1. Co4NiPt5 (No. 123): r²SCAN total magnetic moment per formula unit 11.07 μB
2. NaGdO2 (No. 141): PBE (remark: other calculations of this phase find no net moment) total magnetic moment per formula unit 7.0 μB
3. SrLa2Ga2O7 (No. 139): PBE0 total magnetic moment per formula unit 0.00 μB
4. K2Li4Mn3S6 (No. 35): r²SCAN total magnetic moment per formula unit 5.00 μB
5. Hf2In2N (No. 164): r²SCAN total magnetic moment per formula unit 0.00 μB
6. BiZn3O3F5 (Pmn21): r²SCAN+rVV10 total magnetic moment per formula unit 0.00 μB
7. TiRu2P3 (No. 31): r²SCAN+rVV10 (remark: the magnetic order is undecided) total magnetic moment per formula unit 0.21 μB
8. BaPtO3 (barium platinate) (No. 12): r²SCAN total magnetic moment per formula unit 0.00 μB
9. Zr2Fe2Ir4CoNi3Ga4 (No. 42): PBEsol (remark: another spin order may be lower) total magnetic moment per formula unit 5.68 μB
10. Sc3Co2Ni (No. 123): r²SCAN+rVV10 total magnetic moment per formula unit 0.85 μB
11. CuCo2O3(OH) (No. 31): r²SCAN+U total magnetic moment per formula unit 0.00 μB
12. Rb2CsRuF6 (No. 225): PBEsol (remark: another spin order may be lower) total magnetic moment per formula unit 1.0 μB